[DFT (r2SCAN)] Mo5Cu4O17 (P-1, #2): net magnetic moment μ = 0.00 Bohr magnetons per atom
[r2SCAN+rVV10] Ba7B4S13 (C2/c, #15): net magnetic moment μ = 0.00 Bohr magnetons per atom